DFT results

When TaTiMn4B2 (#38) (+0.8% axial strain in the [100] direction) is calculated with DFT (r2SCAN) (remark: doubtful), the average DOS within approximately ±0.2 eV of the Fermi level is 0.590 states/eV per atom, the spin polarisation near the Fermi level is 7.61 %, the largest single-site spin moment (m_max) is 2.580 μ_B, the energy difference ΔE with respect to the unstrained lattice is 0.663 meV/atom and the axial stress under uniaxial loading (tensile positive) is 2.309 GPa.
We ran DFT (r2SCAN) on Zn0.69Mg0.17In0.14O1.07 glass (remark: a learned potential made the glass) and found that its low-frequency dielectric constant is 12.361.
We ran DFT (r2SCAN) on Mg2InSn2 (#65) and found that its nearest-neighbour Mg–In distance is 3.05 Å and its nearest-neighbour Mg–Sn distance is 3.10 Å.
We ran PBEsol+DMFT on MgSc2Mn (#123) and found that its largest persistent d-electron local moment in the paramagnet is 1.154 μ_B and its max. d-shell μ_inst is 2.206 μ_B.
We ran OFR2 on Li7Sb (#187) and found that its formation energy is -0.26 eV atom⁻¹.
When GdCo2Si2 (#139) is calculated with DFT (r2SCAN), the log-log slope of magnetic moment versus volume is -0.05 and the bulk modulus is 151 GPa.
When the Sr3AuSn3 (010) surface (#12) (Sr3AuSn3 termination above Sr3AuSn3) is calculated with DFT (r2SCAN), the surface energy per unit area is 0.85 J/m².
We ran MS2 on calomel (HgCl) and found that its calculated band-gap energy is 2.93 eV. In experiments on it, the band gap is 3.5 eV.
When MgNi2In (P4/mmm) is calculated with hybrid DFT (HSE06), the bulk modulus B is 115 GPa.
We ran r2SCAN+U on Ni2Zr7O16 (I41/amd) and found that its net magnetization is 0.00 μ_B/atom.
When HfZrAs (#189) is calculated with DFT (r2SCAN), the Fermi-level density of states g(EF) in the presence of SOC is 0.62 per eV per atom.
We ran r2SCAN+rVV10 on Tl3BiPu2Te6 (#12) and found that its mean net atomic charge of Tl from Bader analysis is 0.47 e, its mean net atomic charge of Bi from Bader analysis is 0.86 e, its mean net atomic charge of Pu from Bader analysis is 1.58 e and its mean net atomic charge of Te from Bader analysis is -0.91 e.
We ran r2SCAN+U on LiMnF4 (#14) and found that its onset of opposite-spin states below the top of the valence band is 2.08 eV and its opposite-spin conduction band edge above the CBM is 1.82 eV.
When RbSb4F13 (I4/m) is calculated with r2SCAN+rVV10 shifted to the HSE06 gap, the long-wavelength index of refraction is 1.66, the electronic contribution to the dielectric constant is 2.77, the refractive index at a wavelength of 589 nm is 1.69, the long-wavelength Δn is 0.015, the birefringence (λ = 589 nm) is 0.016 and the Abbe no. is 40.
When CaAu8In2 (C2/m) is calculated with DFT (r2SCAN), the volume per atom is 19.0 Å^3/atom.
When Sc2Mn3Fe (#63) is calculated with DFT (r2SCAN), the log-log slope of magnetic moment versus volume is 1.23 and the bulk modulus is 75.5 GPa.
When AlB2-type ZrB2 (applied [11-20]–[1-100] shear of +4.5%) is calculated with HSE12+SOC, the lowest ω_opt(Γ) (< 0 if imaginary) is 455.4 cm^-1.
When ZrNb2Fe4Si (#160) (double counting: fixed, bands: pbesol, kelvin: 600) is calculated with PBEsol+DMFT at 600 K with a fixed double counting, the proportion of states on the magnetic ions at the poorer edge of the DMFT band gap, defined as 0 if the gap is absent or set by a broad band is 0.00 %.
We ran DFT (r2SCAN) on the HfNiSi2 (100) surface (#129) (11.0 Å thick layer) and found that its surface energy per unit area is 2.03 J/m².
We ran DFT (r2SCAN) on the Mössbauer signal from 99Ru nuclei in LaRuAl4Si2 (#123) and found that its Ru isomer shift relative to Ru metal is -0.11 mm/s, its Ru Mössbauer quadrupole coupling constant e²qQ is -0.12 mm/s, its main component Vzz of the EFG tensor at Ru is -1.55 ×10²¹ V/m² and its η of the EFG at Ru is 0.00.
We ran PBEsol+DMFT on Mn5CuGe2 (Amm2) (-3% uniaxial strain along [010], other dimensions held) and found that its largest persistent d-electron local moment in the paramagnet is 2.768 μ_B and its max. d-shell μ_inst is 3.138 μ_B.
When UNp2O6 (#71) is calculated with DFT (r2SCAN) (remark: One compound that might be among its lowest competing phases, U4Np3O14 (structure by analogy, space group C2/m, with 21 atoms in its primitive cell), went uncalculated, so the energy above the hull may be too low), the ΔE_hull is 4 meV/atom.
When NaBeInF4 (#11) is calculated with r2SCAN+rVV10, the mean net atomic charge of Na from Bader analysis is 0.90 e, the mean net atomic charge of Be from Bader analysis is 1.78 e, the mean net atomic charge of In from Bader analysis is 0.91 e and the mean net atomic charge of F from Bader analysis is -0.90 e.
When VWSb (I4/mmm) is calculated with r2SCAN+rVV10, the V-projected spin moment magnitude from a calculation with spin-orbit coupling is 0.60 μ_B.
When LaYCu2GeSi (#156) is calculated with DFT (r2SCAN), the formation energy is -0.73 eV atom⁻¹.
We ran r2SCAN+rVV10 on 4H SiC(11-20) on P42/nmc ZrO2(001) and found that its work per unit area to separate the interface into two free surfaces is 3.83 J/m², its shortest interatomic distance across the interface is 1.67 Å and its interfacial dipole is 0.608 eV.
When Gd3Pt5 (#189) is calculated with DFT (r2SCAN), the Gd-projected spin moment magnitude from a calculation with spin-orbit coupling is 7.00 μ_B.
We ran DFT (r2SCAN) on La2Pt4Al5 (Fmmm) (remark: metallic, and in good metals electrons carry most of the heat) and found that its B/G is 2.37, its vl is 4.56 km s⁻¹, its transverse sound velocity is 2.37 km s⁻¹, its mean sound velocity vm is 2.66 km s⁻¹, its θ_Debye is 294 K and its minimum lattice contribution to the thermal conductivity is 0.72 W m⁻¹ K⁻¹.
We ran DFT (r2SCAN) on TaVW6 (#123) and found that its free-carrier plasma energy without interband screening is 6.82 eV, its lowest plasmon excitation energy is 15.71 eV, its Q_LSP (−ε′/ε″) at 633 nm is 0.07, its solar energy absorption of an opaque layer is 37 %, its daylight transmission at 10 nm thickness is 20 % and its energy width ΔE of the hyperbolic window is 0.00 eV.
We ran BEEF-vdW on a Ni-for-Nb substitution (Ni(Nb)) in LiNbO2 (#194) (1 out of 8) and found that its substitution energy E_sub is 4.40 eV.
We ran r2SCAN+rVV10 on RbGdCuTe3 (Cmcm) and found that its magnitude of CQ(Gd) is 93.5 MHz, its highest nuclear quadrupole resonance frequency of gadolinium is 48.1 MHz, its main component Vzz of the EFG tensor at Cu is -1.53 ×10²¹ V/m², its η of the EFG at Cu is 0.21, its magnitude of CQ(Cu) is 8.14 MHz and its highest nuclear quadrupole resonance frequency of copper is 4.10 MHz.
We ran DFT (r2SCAN) on Laves phase U2Fe3Ge (#194) and found that its mean U Bader volume is 19.5 Å^3, its mean Fe Bader volume is 12.8 Å^3 and its mean Ge Bader volume is 16.5 Å^3.